First-principles data

formula, symmetry, case, theory, "S (300 K, doping 1e+18 cm⁻³) [uV/K]", "S (300 K, doping 1e+19 cm⁻³) [uV/K]", "S (300 K, doping 1e+20 cm⁻³) [uV/K]"
rhombohedral Ba3(AsO4)2, "R-3m, No. 166", n-type conduction, r2SCAN+SOC, -386, -197, -61